Computed values

r2SCAN+rVV10 predicts that RbCu2TaTe2Se2 [Ama2, No. 40] has a unit cell volume of 907.8 Å³ and a number of formula units Z of 4.

r2SCAN meta-GGA gives Co15IrPt56 [Cm, No. 8] a unit cell volume of 2104 Å³ and a number of atoms in the cell of 144.

r2SCAN meta-GGA predicts that Sc4MgAg3 [Pmmm, No. 47] has a unit cell volume of 164.6 Å³ and a number of atoms in the cell of 8.

PET-OMat-S (machine-learned potential) gives In2Ga3N5 [Imm2] a unit cell volume of 267.5 Å³ and a number of formula units Z of 2.